Simulation summary

Within HSE, rhombohedral lanthanum gallate (R-3c, #167) is found to have a theoretical smallest direct gap of 5.60 eV and a theoretical E$_g$^SOC of 5.47 eV. In experiments on LaGaO3 (orthorhombic perovskite, Pnma), the band gap is 4.4 eV.
Within HSE, CsRb2BO3 (Pmmn) is found to have a theoretical smallest direct gap of 4.03 eV and a theoretical E$_g$^SOC of 3.98 eV.
Cs$_2$HgF$_4$ (I4/mmm, #139) was studied in HSE, where its theoretical smallest direct gap equals 5.27 eV, its theoretical E$_g$^SOC equals 3.68 eV and its theoretical spin-orbit-corrected direct band-gap energy equals 5.16 eV.
Within r²SCAN, TlCuMnSe2 (I-4m2) is found to have a theoretical smallest direct gap of 1.37 eV and a theoretical E$_g$^SOC of 1.02 eV.
Sb$_4$SeS$_6$ (P2, #3) was studied in HSE, where its theoretical smallest direct gap equals 1.36 eV.
Within HSE, La$_3$PrZr$_4$O$_{14}$ (R-3m, #166) (remark: 4f levels left out) is found to have a theoretical smallest direct gap of 5.54 eV.
InPaV$_2$O$_8$ (I-4, #82) was studied in r²SCAN, where its theoretical smallest direct gap equals 0.27 eV and its theoretical E$_g$^SOC equals 0.27 eV.
Within HSE, CoLa3S7Si (No. 173) is found to have a theoretical smallest direct gap of 1.60 eV.
Fr$_5$BrF$_4$ (C2/m, #12) was studied in HSE, where its theoretical smallest direct gap equals 5.10 eV, its theoretical E$_g$^SOC equals 4.97 eV and its theoretical spin-orbit-corrected direct band-gap energy equals 4.97 eV.
Within HSE, C$_{13}$H$_{22}$SSi$_2$ (P-1, #2) is found to have a theoretical smallest direct gap of 2.95 eV and a theoretical E$_g$^SOC of 2.90 eV.
Within HSE, Fr$_3$LuF$_6$ (I4/m, #87) is found to have a theoretical smallest direct gap of 7.32 eV, a theoretical E$_g$^SOC of 6.93 eV and a theoretical spin-orbit-corrected direct band-gap energy of 7.00 eV.
Within HSE, FrMnMo$_2$O$_8$ (C2/m, #12) is found to have a theoretical smallest direct gap of 3.19 eV and a theoretical E$_g$^SOC of 3.16 eV.
AgCuAl$_2$O$_4$ (P-6m2, #187) was studied in HSE, where its theoretical smallest direct gap equals 3.38 eV and its theoretical E$_g$^SOC equals 2.34 eV.
CsNaLiAlO$_3$ (Ama2, #40) was studied in PBE0, where its theoretical smallest direct gap equals 5.77 eV and its ρ$_{calc}$ equals 3.88 g cm⁻³.
C$_8$H$_8$FNO (Cc, #9) was studied in HSE, where its theoretical smallest direct gap equals 4.54 eV and its theoretical E$_g$^SOC equals 4.02 eV.
LiPdPaS$_3$ (Cmcm, #63) was studied in r2SCAN+rVV10, where its theoretical smallest direct gap equals 1.03 eV and its theoretical E$_g$^SOC equals 0.65 eV.
Within HSE, Na$_3$LaTi$_2$Nb$_2$O$_{12}$ (C2, #5) is found to have a theoretical smallest direct gap of 3.66 eV and a theoretical E$_g$^SOC of 3.65 eV.
K$_2$Cu$_2$NpS$_4$ (C2/m, #12) was studied in HSE, where its theoretical smallest direct gap equals 1.69 eV.
CsPbTmBr$_6$ (P312, #149) was studied in HSE (remark: 4f levels left out), where its theoretical smallest direct gap equals 4.94 eV.
Within HSE, C$_6$H$_{20}$CuN$_{10}$ (P-1, #2) is found to have a theoretical smallest direct gap of 3.78 eV.
BaSrY4O8 (Pmc21) was studied in HSE, where its theoretical smallest direct gap equals 5.01 eV, its theoretical E$_g$^SOC equals 5.01 eV, its ρ$_{calc}$ equals 5.59 g cm⁻³ and its signed distance to the hull of all other phases (positive above) equals 3 meV per atom.
Sr2NiPaO6 (C2/m) was studied in HSE, where its theoretical smallest direct gap equals 2.03 eV and its theoretical E$_g$^SOC equals 1.69 eV.
Within AM05, TiS3 (P21/m) (remark: it relaxed far from the starting structure) is found to have a theoretical smallest direct gap of 0.20 eV. In experiments on it, the band gap is 1.3 eV.
ordered K$_{0.5}$Na$_{0.5}$GaBr$_4$ (R-3, #148) was studied in r2SCAN+rVV10, where its theoretical smallest direct gap equals 4.05 eV.